First-principles data

[r2SCAN+U+rVV10] trigonal Cs2NaCrCl6 (#164): mn* parallel to the (001) plane = 3.2 m0
[DFT (r2SCAN)] monoclinic Na2CeTiSe4 (#10): effective electron mass at 15° to the a direction = 1.3 m0, electron effective mass along [010] = 2.3 m0, me* at 15° from the ab-plane normal = 3.4 m0